First-principles data

tetragonal InAsS4 (I-4, no. 82), at a temperature of 600 K / r2SCAN+rVV10 / lattice thermal conductivity 1.2 W/(m K) / isotopically pure lattice thermal conductivity 1.2 W/(m K) / lattice thermal conductivity in 100 nm grains 0.97 W/(m K) / lattice thermal diffusivity 0.76 mm²/s / isochoric heat capacity 1.59 MJ/(m³ K) / heat capacity weighted anharmonic linewidth percent of frequency 3.5
tetragonal V4W4Mo (I4/mmm, no. 139) / r²SCAN / interband ε2 (3 eV) 20 / interband ε2 (5 eV) 19
cubic ordered Sn0.125Ge0.875 (P-43m, no. 215), He interstitial (He_i) / r²SCAN / binding energy of one added He atom -0.78 eV / volume that one added He atom takes up 4.3 Å³ / change of the cell's net moment with one He atom added 0.00 μB
monoclinic Li4NiMoO6 (C2, no. 5) / r2SCAN+U / electron density of states mass 2.4 m_e / effective density of conduction states at 300 K 9.2e+19 per cm³ / distance to the next conduction band of its spin 0.21 eV / distance to the conduction bottom of the other spin 0.09 eV / hole mass 2.7 m_e / hole density of states mass 2.2 m_e
tetragonal Sc3RhAl2 (P4/mmm, no. 123) / r²SCAN / mean Bader basin volume (Sc) 11.6 Å³ / mean Bader basin volume (Rh) 25.4 Å³ / mean Bader basin volume (Al) 24.9 Å³
FrCdCl3 (Pm-3m), +1.5% shear strain between [110] and [001] / PET-MAD-S 1.6+D3(BJ) (machine-learned potential) / energy relative to the unstrained cell 0.364 meV/atom / shear stress 0.254 GPa
monoclinic Bi3In5S12 (C2/m, no. 12), antisite S on the Bi sublattice (S_Bi), Wyck. 4i, x/a = 0.32, y/b = 0, z/c = 0.77 / r2SCAN with HSE06 band edges / unpaired electrons (charge +1) 0.00 / unpaired electrons (charge 0) 1 / unpaired electrons (charge -1) 0.00
spinel AgInCr4S8, at a temperature of 600 K / r²SCAN / cubic forces at classical thermal displacements percent of harmonic 23 / four phonon percent of heat carrying phonons scattering 13 / tunnelling percent of conductivity 7
NiAs-type IrSn (P63/mmc, no. 194), (11-20) biaxial strain, ε = +1.5% / GGA-PBEsol / calculated band gap 0.0 eV
orthorhombic La3Ag4Sn2Ge2 (Immm, no. 71) / r²SCAN / volume 24 Å³ per atom
monoclinic Ba2MgB2S6(20-1) slab (C2/m, no. 12), top layer S, then B / r²SCAN / outer atoms move out from slab middle (S) -0.48 Å
Ni12P5 (I4/m), (100) surface, ending in P over Ni / r²SCAN / work function 4.9 eV
rhombohedral Mn3Pd (R-3m, no. 166) / r²SCAN / bulk modulus 104 GPa
monoclinic Ba3Al2Sb4 (C2/m, no. 12) / r2SCAN+rVV10 / states at the Fermi level per eV per atom of its element (Ba 5d) 0.022 / states at the Fermi level per eV per atom of its element (Al 3p) 0.021 / states at the Fermi level per eV per atom of its element (Sb 5s) 0.003 / states at the Fermi level per eV per atom of its element (Sb 5p) 0.047
rhombohedral CaBi2PdO6 (R3, no. 146), at a temperature of 300 K / r²SCAN / frequency below which heat is carried (50%) 47 cm-1 / frequency below which heat is carried (90%) 177 cm-1
Cu2BeO3 (Pmmn) / r2SCAN+U+rVV10 / volume 10 Å³ per atom